Calculated properties

Within r2SCAN+rVV10, GeSi₂P₄ (P1̄) is found to have a volume per atom of 16.9 Å³/atom.

Within PBEsol+DMFT at 600 K with a fixed double counting, ordered Hf₀.₅Ti₀.₅CrGe (P6̄2m) (double counting: fixed, bands: pbesol, kelvin: 600) is found to have a smaller of the magnetic-ion shares of the valence and conduction band edge states in DMFT, taken as 0 when no gap exists or a wide band sets it of 0.00 %.

LiCaPt₂Si₂ (P3̄m1) was studied in r2SCAN, where its reflectance at 450 nm equals 59 %, its reflectance at 550 nm equals 69 %, its reflectance at 633 nm equals 67 % and its reflectance at 650 nm equals 66 %.

Within r2SCAN+rVV10, amorphous S-Se-Ge-Te (27 at.% Se, 13 at.% Ge and 11 at.% Te, balance S) (remark: a learned potential made the glass; this method failed its lab check; its conductivities tend to be low) is found to have a harmonic Allen-Feldman heat conductivity at 300 K of 0.130 W m⁻¹ K⁻¹ and a thermal diffusivity at 300 K of 0.101 mm²/s.

ordered Cr₂Ga₀.₅Al₀.₅ (P4/mmm) was studied in r2SCAN, where its λ_dip (reflectance) equals 630 nm and its dip reflectivity R_dip equals 49 %.

Ti2AuIn (P4/mmm) was studied in r2SCAN, where its elastic tensor component C11 equals 165 GPa, its elastic tensor component C12 equals 117 GPa, its elastic tensor component C13 equals 101 GPa, its elastic tensor component C33 equals 175 GPa, its elastic tensor component C44 equals 82.3 GPa and its elastic tensor component C66 equals 88.7 GPa.

ordered In₀.₅Ga₀.₅P (Pmn2₁) was studied in HISS, where its calculated minimum direct band gap equals 2.055 eV. Experiment gives In0.5Ga0.5P (alloy, F-43m) a band gap of 1.9 eV (298 K, direct, random alloy (disordered Ga/In)).

TiCoSi (P6̄2m) was studied in r2SCAN, where its worst-axis ρ0λ equals 219 ×10⁻¹⁶ Ω m².